Calculated properties

Within r²SCAN, ScMg2 in #141 is found to have an atomic volume of 23 Å³ per atom.
Sc3IrO6 in R-3 was studied in r²SCAN + SOC, where its magnitude of the valence-band spin splitting equals 0.00 meV, its coefficient α of the SOC-induced valence-band spin splitting equals 0.00 eV Å, its spin splitting of the conduction band equals 0.00 meV and its conduction band spin splitting parameter α_c equals 0.00 eV Å.
Within r²SCAN, Y5Sc3S8 in #166 is found to have a plasma frequency of 5.94 eV, a square root of the mean-square Fermi velocity of 7.46 ×10⁵ m/s, a product of electrical resistivity ρ and carrier mean free path λ of 10.9 ×10⁻¹⁶ Ω m², a lowest free-carrier plasma energy of 5.93 eV, a plasma frequency along the direction where it is highest of 5.98 eV and a resistivity scaling figure of merit ρλ for the best axis of 10.9 ×10⁻¹⁶ Ω m².
Zr4SnN2S in #187 was studied in r²SCAN, where its imaginary part of the dielectric constant due to interband transitions at 3 eV equals 12 and its imaginary part of the dielectric constant due to interband transitions at 5 eV equals 7.1.
Rb2NaIn3Br6 in C2/m was studied in r²SCAN+rVV10, where its mean Bader charge on rubidium atoms equals 0.83 e, its mean Bader charge on sodium atoms equals 0.88 e, its mean Bader charge on indium atoms equals 0.71 e and its mean Bader charge on bromine atoms equals -0.78 e.
La3CuO6 in #10 was studied in r²SCAN+U, where its BTE-calculated LTC along the a axis at 300 K using r2SCAN+U equals 6.40 W/(m K), its κ_lat,b (300 K, BTE, r²SCAN+U) equals 6.22 W/(m K), its κ_L along c at 300 K (r2SCAN+U, phonon BTE) equals 5.53 W/(m K), its largest eigenvalue of κ_lat (r2SCAN+U, phonon BTE, T = 300 K) equals 6.46 W/(m K), its phonon mean free path at 50% cumulative lattice thermal conductivity at 300 K (BTE, r2SCAN+U) equals 33.8 nm and its r2SCAN+U BTE mean phonon thermal conductivity at 300 K neglecting phonon-isotope scattering equals 6.00 W/(m K).
Within r²SCAN+rVV10 shifted to the HSE06 gap, phenanthrene (C14H10) is found to have a 589 nm refractive index along an indicatrix axis inclined at 14° to a of 1.69, an index of refraction along b at a wavelength of 589 nm of 1.99 and a principal refractive index at 589 nm (axis inclined 21° to c) of 2.41.
RbCaPSe4 in #11 was studied in r²SCAN+rVV10, where its unsigned quadrupole coupling constant (QCC) of Ca equals 1.51 MHz, its highest nuclear quadrupole resonance frequency of calcium equals 0.302 MHz, its EFG V_zz (P) equals -0.41 ×10²¹ V/m² and its P-site field-gradient asymmetry parameter equals 0.25.
Within r²SCAN, BaGe(SO4)2 in #166 is found to have a bulk modulus B_0 of 62 GPa.
Within r²SCAN, Hf6MnRu5 in #71 is found to have a DOS at E_F with SOC of 0.20 per eV per atom and an E_coh (SOC) of 6.56 eV per atom.
Within r²SCAN, MgS2O7 in P-1 is found to have a conduction-band effective mass 20° off the ac-plane normal of 0.51 mₑ, an electron effective mass in a direction tilted 8 degrees from the c axis of 0.71 mₑ and an electron effective mass m_e* at 23° from a of 0.74 mₑ.
PuNi5 in #191 was studied in r²SCAN, where its negative of the ratio of the real to the imaginary part of the permittivity at 633 nm equals 0.18, its solar absorptance at zero transmittance equals 34 %, its luminous transmittance of a 10 nm thick film equals 17 % and its hyperbolic window width equals 0.00 eV.